DFT results

crystal & space group & theory & heat capacity C$_v$ at 50 K [J/(mol K)] & heat capacity C$_v$ at 100 K [J/(mol K)] & heat capacity C$_v$ at 200 K [J/(mol K)] & heat capacity C$_v$ at 298 K [J/(mol K)] & heat capacity C$_v$ at 600 K [J/(mol K)] & heat capacity C$_v$ at 1000 K [J/(mol K)] \\
\hline
TiBaSi$_3$O$_9$ & P$\bar{6}$c2 & r2SCAN & 36 & 90 & 175 & 228 & 304 & 330 \\
KLiHfF6 & P-31c & r2SCAN & 54.0 & 107.1 & 165.6 & 191.7 & 215.1 & 221.4 \\
RbSnIO6 & P6322 & r2SCAN & 38.7 & 75.6 & 131.4 & 166.5 & 206.1 & 217.8 \\
Mg2Ga2SeS4 & P-3m1 & r2SCAN+rVV10 & 45.0 & 110.7 & 178.2 & 201.6 & 218.7 & 222.3 \\
beta-calcium pentafluoroaluminate (CaAlF5) & - & r2SCAN & 21.7 & 60.2 & 113.4 & 139.3 & 163.8 & 170.8 \\
ZrCu$_2$Ca$_2$S$_5$ & C2/m & r2SCAN & 64 & 143 & 210 & 230 & 244 & 248 \\
SnPd & Pnma & r2SCAN & 21.0 & 38.2 & 46.4 & 48.2 & 49.4 & 49.8 \\
AlGaCu$_2$Se$_4$ & I$\bar{4}$2m & r2SCAN & 63.2 & 124.8 & 172.8 & 186.4 & 196.0 & 198.4 \\